Formula & Space group & Case & Method & Remark & Result & experimental value \\
\hline
Rb3MgH5 & I4/mcm & - & r²SCAN & - & isochoric heat capacity (50 K) 64.8 J/(mol K); isochoric heat capacity (100 K) 96.3 J/(mol K); isochoric heat capacity (200 K) 131.4 J/(mol K); isochoric heat capacity (298 K) 155.7 J/(mol K); isochoric heat capacity (600 K) 195.3 J/(mol K); isochoric heat capacity (1000 K) 211.5 J/(mol K) & - \\
Mo3Au5 & Cmmm & - & PBEsol+DMFT & - & electronic heat capacity coefficient γ 25.032 mJ/(mol K²) & - \\
Pd3Te8 & R-3 & - & PBEsol+DMFT & - & electronic heat capacity coefficient γ 13.41 mJ/(mol K²) & - \\
Ni5AuSe8 & F-43m & - & r²SCAN & - & energy above hull 35 meV/atom; cohesive energy 3.64 eV/atom; states at Fermi level 0.54 per eV per atom; unenhanced Sommerfeld coefficient 17.8 mJ/(mol K²); density 7.11 g/cm³; formation energy with spin-orbit coupling -0.295 eV/atom & - \\
Zn2GaAl & Pmma & - & r²SCAN & - & energy above hull 63 meV/atom; cohesive energy 2.28 eV/atom; states at Fermi level 0.28 per eV per atom; unenhanced Sommerfeld coefficient 2.64 mJ/(mol K²); density 6.13 g/cm³ & - \\
La4Co3O10 & Fmm2 & - & r2SCAN+U & - & energy above hull 24 meV/atom; states at Fermi level 0.06 per eV per atom; unenhanced Sommerfeld coefficient 2.4 mJ/(mol K²); density 7.12 g/cm³ & - \\
TaPd4In & C2/m & - & r²SCAN & - & energy above hull 67 meV/atom; cohesive energy 4.91 eV/atom; states at Fermi level 0.54 per eV per atom; unenhanced Sommerfeld coefficient 7.68 mJ/(mol K²); density 12.44 g/cm³; formation energy with spin-orbit coupling -0.454 eV/atom & - \\
amorphous FeHfSi (atomic ratio Fe:Hf:Si = 67:13:20) & - & - & r²SCAN & a learned potential made the glass & vibrational entropy at 300 K 3.50 k_B per atom; zero-point energy 39.3 meV/atom & - \\
TiRhPdSn & I-4m2 & - & r²SCAN & - & energy above hull 46 meV/atom; cohesive energy 5.03 eV/atom; states at Fermi level 0.28 per eV per atom; unenhanced Sommerfeld coefficient 2.64 mJ/(mol K²); density 9.77 g/cm³; formation energy with spin-orbit coupling -0.658 eV/atom & - \\
Y4Pd12Zn & Im-3m & - & r²SCAN & - & energy above hull 0.0 meV/atom; cohesive energy 4.82 eV/atom; states at Fermi level 0.14 per eV per atom; unenhanced Sommerfeld coefficient 5.6 mJ/(mol K²); density 9.56 g/cm³ & - \\
Sr3Au4Sn4 & Immm & - & r²SCAN & - & energy above hull 46 meV/atom; cohesive energy 3.58 eV/atom; states at Fermi level 0.40 per eV per atom; unenhanced Sommerfeld coefficient 10.2 mJ/(mol K²); density 8.59 g/cm³; formation energy with spin-orbit coupling -0.674 eV/atom & - \\
EuFe4Al8 & I4/mmm & - & r²SCAN & - & isochoric heat capacity (50 K) 38 J/(mol K); isochoric heat capacity (100 K) 140 J/(mol K); isochoric heat capacity (200 K) 252 J/(mol K); isochoric heat capacity (298 K) 289 J/(mol K); isochoric heat capacity (600 K) 315 J/(mol K); isochoric heat capacity (1000 K) 321 J/(mol K) & - \\
Ba2Ni3O8 & C2/m & - & r2SCAN+U & - & isochoric heat capacity (50 K) 39 J/(mol K); isochoric heat capacity (100 K) 92 J/(mol K); isochoric heat capacity (200 K) 186 J/(mol K); isochoric heat capacity (298 K) 242 J/(mol K); isochoric heat capacity (600 K) 299 J/(mol K); isochoric heat capacity (1000 K) 315 J/(mol K) & - \\
Ti3Pd2In3 & P-62m & - & r²SCAN & - & energy above hull 0.0 meV/atom; cohesive energy 4.13 eV/atom; states at Fermi level 0.44 per eV per atom; unenhanced Sommerfeld coefficient 8.24 mJ/(mol K²); density 8.03 g/cm³ & - \\
YScP2 & P4/mmm & - & PET-OMAD-S (machine-learned potential) & - & mean linear thermal expansion coefficient at 300 K 12.86 10⁻⁶/K; mean Grüneisen parameter at 300 K 1.868; heat capacity at constant pressure at 300 K 92.20 J/(mol K); entropy at 298.15 K 105.96 J/(mol K) & - \\
Ba2SrUO6 & P21/c & - & r²SCAN & - & vibrational entropy (50 K) 33 J/(mol K); vibrational entropy (100 K) 95 J/(mol K); vibrational entropy (200 K) 203 J/(mol K); vibrational entropy (298 K) 283 J/(mol K); vibrational entropy (600 K) 443 J/(mol K); vibrational entropy (1000 K) 567 J/(mol K) & - \\
NbIr & P4/mmm & - & PBEsol+DMFT & - & electronic heat capacity coefficient γ 4.038 mJ/(mol K²) & - \\
VReFe4 & F-43m & -2% biaxial strain in the (001) plane & PBEsol+DMFT & - & electronic heat capacity coefficient γ 50.886 mJ/(mol K²) & - \\
MgCo5Ga4 & P4/mmm & - & PBEsol+DMFT & - & electronic heat capacity coefficient γ 12.43 mJ/(mol K²) & - \\
Sc2TiZnN & P4/mmm & uniaxially strained by -3% along [001] & PBEsol+DMFT & - & electronic heat capacity coefficient γ 7.285 mJ/(mol K²) & - \\
AuGa2:Co (1 Co_Au per 7 Au sites) & - & - & r²SCAN & - & volume change on forming from the elements -0.60 %; heat of formation -0.2162 eV/atom; energy above competing phases 0.0040 eV/atom & - \\
Ti3Mo2Ga & P4/mmm & - & r²SCAN & - & energy above hull 52 meV/atom; cohesive energy 4.96 eV/atom; states at Fermi level 0.91 per eV per atom; unenhanced Sommerfeld coefficient 12.90 mJ/(mol K²); density 7.10 g/cm³ & - \\
BaY2ZnO5 & Pnma & - & r²SCAN & - & vibrational entropy (50 K) 15.3 J/(mol K); vibrational entropy (100 K) 55.8 J/(mol K); vibrational entropy (200 K) 142.2 J/(mol K); vibrational entropy (298 K) 211.5 J/(mol K); vibrational entropy (600 K) 354.6 J/(mol K); vibrational entropy (1000 K) 465.3 J/(mol K) & - \\
FeSnPb & Ima2 & - & PBEsol+DMFT & - & electronic heat capacity coefficient γ 63.51 mJ/(mol K²) & - \\
CuNiSe3 & C2/m & - & r²SCAN & - & energy above hull 55 meV/atom; cohesive energy 3.45 eV/atom; states at Fermi level 0.34 per eV per atom; unenhanced Sommerfeld coefficient 4.05 mJ/(mol K²); density 6.39 g/cm³ & - \\
fluorite-type cobalt disilicide (CoSi2) & - & - & r²SCAN & - & mean linear thermal expansion coefficient at 300 K 7.823 10⁻⁶/K; mean Grüneisen parameter at 300 K 1.673; heat capacity at constant pressure at 300 K 64.23 J/(mol K); entropy at 298.15 K 59.43 J/(mol K) & linear thermal expansion coefficient = 10.14 10⁻⁶/K, heat capacity = 15.62 cal/(mol K) (293 K), standard entropy = 15.3 cal/(mol K) (CaF2 type, 298 K) \\
La2NiGa10 & I4/mmm & - & PBEsol+DMFT & doubtful: the k-mesh, or the interpolation on it, may be too coarse & electronic heat capacity coefficient γ 12.00 mJ/(mol K²) & - \\
La4Sn2N & I4/mmm & - & r²SCAN & - & energy above hull 30 meV/atom; cohesive energy 4.93 eV/atom; states at Fermi level 0.67 per eV per atom; unenhanced Sommerfeld coefficient 11.13 mJ/(mol K²); density 6.31 g/cm³; formation energy with spin-orbit coupling -1.069 eV/atom & - \\
NbW2C2N & Amm2 & - & PBEsol+DMFT & - & electronic heat capacity coefficient γ 1.944 mJ/(mol K²) & - \\
ZrVAg & P4/nmm & under an applied pressure of 2.5 GPa & PBEsol+DMFT & - & electronic heat capacity coefficient γ 6.597 mJ/(mol K²) & - \\
WIrCo2 & Cmcm & - & PBEsol+DMFT & - & electronic heat capacity coefficient γ 15.644 mJ/(mol K²) & - \\
CuHfSn2S5 & Cmc21 & - & r²SCAN & - & energy above hull 98 meV/atom; cohesive energy 4.33 eV/atom; states at Fermi level 0.42 per eV per atom; unenhanced Sommerfeld coefficient 8.82 mJ/(mol K²); density 5.51 g/cm³; formation energy with spin-orbit coupling -0.815 eV/atom & - \\